Computed values

With PBEsol, we obtain for Cs$_2$K$_2$TiTe$_4$ in C222, #21 a unit cell volume of 965.9 Å³ and a number of formula units Z of 2.
With PET-OMat-S (machine-learned potential), we obtain for Ba$_2$Mg$_3$Zr$_2$Co$_2$ in P2/m, #10 a unit cell volume (9 atoms) of 229.1 Å³.
With PBE, we obtain for Cs$_2$TlBiBr$_6$ in Fm$\bar{3}$m, #225 a unit cell volume (Z = 4) of 1769 Å³.
With r²SCAN, we obtain for VO(PO$_4$) in P4/nmm, #129 a unit cell volume (Z = 2) of 164.8 Å³.
Calculations on HfZrSi$_2$ in P2$_1$/m, #11 with PET-OMAD-S (machine-learned potential) yield a unit cell volume of 136.0 Å³ and a number of formula units Z of 2.
With PBEsol, we obtain for MnAl$_2$TiO$_6$ in R3, #146 a unit cell volume (hexagonal axes) of 286.6 Å³ and a number of formula units Z of 3.
With HSE06, we obtain for TaPtGa in P6$_3$/mmc, #194 a unit cell volume (6 atoms) of 94.30 Å³ and a volume per atom of 15.72 Å³.
With MACE-MPA-0 (machine-learned potential), we obtain for Cd$_2$TeS in Cm, #8 a unit cell volume (24 atoms) of 744.2 Å³ and a volume per atom of 31.01 Å³.
Calculations on Co$_4$HfZrSi$_4$ in C2/m, #12 with MACE-MPA-0 (machine-learned potential) yield a unit cell volume of 270.6 Å³ and a number of atoms in the cell of 20.
Calculations on VPb in P2$_1$3, #198 with r²SCAN yield a unit cell volume (8 atoms) of 153.6 Å³ and a volume per atom of 19.20 Å³.
With PBE, we obtain for beta-Sn$_3$N$_4$ a unit cell volume (14 atoms) of 243.7 Å³.
Calculations on Sc$_2$CdC in P6$_3$/mmc, #194 with r²SCAN yield a unit cell volume of 147.5 Å³, a number of formula units Z of 2 and a volume per atom of 18.44 Å³.